Computed values

When orthorhombic Pb2SnS3 (Pmmn) is calculated with HSE06, the cell volume V (12 atoms) is 321.0 Å³.
We ran r²SCAN+rVV10 on orthorhombic SnGe3Se4 (Pmn2_1) and found that its cell volume V is 486.2 Å³ and its number of formula units Z is 2.